Simulation summary

Compound, Symmetry, Case, Theory, Remark, Result
Ag3CuF6, P21/c, -, r2SCAN meta-GGA, -, calculated band gap Eg 0.66 eV
Bi3MnS6, P21/m, -, r2SCAN shifted to the HSE06 gap, -, refractive index in the long-wavelength limit 3.32; high-frequency dielectric constant 11.0; index of refraction n for 589 nm light 3.75; Δn (long-wavelength limit) 0.351; Δn at 589 nm 0.591; optical absorption edge at 1 μm⁻¹ (direct transitions only) 1.27 eV
Ni2Pd3Cu, P-3m1, "double counting: following, bands: pbesol, kelvin: 600", PBEsol+DMFT at 600 K, -, share of the density of states projected onto magnetic ions at the poorer gap edge in dynamical mean-field theory (0 if there is no gap or a wide band sets it) 0.00 %
HfTaSe2Te2, C2/m, "nanosheet, 1 layer thick", rVV10, doubtful, electronic density of states near the Fermi level (within about 0.2 eV) 0.544 states/eV per atom